Calculated properties

La5Y3O12 [I2_13, cubic], oxygen-site vacancy / r²SCAN, against HSE06's band edges / E_C − E_D of the O vacancy: 0.94 eV / deepest defect level measured from the nearest band edge: 1.99 eV